Computed values

Within r²SCAN, hexagonal MnBeGe (P6<sub>3</sub>/mmc) is found to have a unit-cell volume (6 atoms) of 77.10 Å³.